KNbO3 (P4mm); r2SCAN; cell volume V 64.89 Å³; number of atoms in the cell 5; volume per atom 12.98 Å³
Lu3AuO6 (P-1); HSE06; cell volume V 129.3 Å³; number of formula units Z 1
Al4P3As (Amm2); GFN1-xTB (tight binding); cell volume V 342.8 Å³; number of atoms in the cell 16
rhombohedral ZrNbCSi (R3m, No. 160); optB88-vdW; cell volume V (hexagonal axes, Z = 3) 184.3 Å³
tetragonal PrMg12 (I4/mmm, No. 139); r2SCAN; cell volume V (26 atoms) 619.8 Å³
Ca5MgLa4 (P2/m); HISS; cell volume V (Z = 1) 405.9 Å³; volume per atom 40.59 Å³
LaBiAl2S6 (Pmn21); r2SCAN; cell volume V 453.4 Å³; number of formula units Z 2
triclinic La17YSc6O36 (P1, No. 1); HSE06; cell volume V (Z = 1) 976.2 Å³
rhombohedral Ti2Ga2C (R-3m, No. 166); r2SCAN; cell volume V (hexagonal axes) 222.3 Å³; number of formula units Z 3
tetragonal MoB (I41/amd, No. 141); PBEsol; cell volume V 162.6 Å³; number of atoms in the cell 16
monoclinic BaB2O4 (P21/c, No. 14); r2SCAN; cell volume V (Z = 4) 313.9 Å³; volume per atom 11.21 Å³
monoclinic CaPb2O2Cl2 (C2/m, No. 12); optB86b-vdW; cell volume V 316.0 Å³; number of atoms in the cell 14
monoclinic CdP4 (P21/c, No. 14); HSEsol; cell volume V 200.3 Å³; number of atoms in the cell 10; volume per atom 20.03 Å³
Ba2Sr2O3 (Cmm2); vdW-DF-C09; cell volume V (14 atoms) 388.8 Å³
trigonal NaLiNb2Se4 (P-3m1, No. 164); r2SCAN; cell volume V (8 atoms) 154.6 Å³
orthorhombic TiSi3O8 (Cmmm, No. 65); PBEsol; cell volume V (24 atoms) 203.6 Å³
trigonal Mo10Si6C (P-31m, No. 162); r2SCAN; cell volume V 234.0 Å³; number of formula units Z 1
tetragonal ZrCu2Ge2 (I4/mmm, No. 139); LDA; cell volume V (Z = 2) 148.6 Å³; volume per atom 14.86 Å³
monoclinic SnCl4 (P2/c, No. 13); PBE+D3(BJ); cell volume V 272.1 Å³; number of atoms in the cell 10; volume per atom 27.21 Å³
AlGaSb2 (P-4m2); LDA; cell volume V (4 atoms) 113.9 Å³
trigonal TaMo2CN2 (P3m1, No. 156); r2SCAN; cell volume V 62.64 Å³; number of atoms in the cell 6
orthorhombic MgLu2O4 (Cmce, No. 64); PBEsol; cell volume V (Z = 4) 329.5 Å³
rhombohedral Mg3In2N (R-3m, No. 166); r2SCAN; cell volume V (hexagonal axes, 18 atoms) 338.9 Å³
tetragonal Li2CuAlSi2 (P-4m2, No. 115); r2SCAN; cell volume V 95.94 Å³; number of atoms in the cell 6